Calculated properties

formula & space group & method & unit cell volume (hexagonal axes, 12 atoms) [Å³] & volume per atom [Å³] \\
\hline
BaMgF2 & R-3m, no. 166 & LDA & 268.0 & 22.34 \\